With DFT (r2SCAN), we obtain for KTlSb2Te4 (R-3m, rhombohedral) an electronic part of the relative permittivity (εel) of 17.19.

With DFT (LDA), we obtain for Li2ZnIn2S5 (P-1, triclinic) a ΔEf of -0.9 eV/atom.

With DFT (PBEsol), we obtain for CsLaHg2Cd2 (P-3m1, trigonal) a ρ(300 K) of 48 μΩ-cm.

With DFT (LDA), we obtain for AgBr2 (C2/m, monoclinic) a ΔEf of -0.2 eV/atom.

Experiment gives unstrained Si (diamond, Fd-3m) a bulk modulus of 98.8 GPa. With DFT (PBEsol), we obtain for hexagonal diamond Si (P63/mmc, hexagonal) ([11-20] axis strained uniaxially by +1%) a bulk modulus K of 92 GPa.

With rev-vdW-DF2, we obtain for TaS2 (R-3m, rhombohedral) a DOS near EF (about ±0.2 eV) of 0.489 states/eV per atom.

With r2SCAN+rVV10, we obtain for ThNTe2 (Cmcm, orthorhombic) a magnetization M of 0.0 μ_B/atom.

With DFT (PBE), we obtain for Sr2NCl (R-3m, rhombohedral) a mass density of 3.97 g cm⁻³, a formation energy with respect to competing phases of -154 meV atom⁻¹ and a cohesive energy of the solid of 3.92 eV/atom.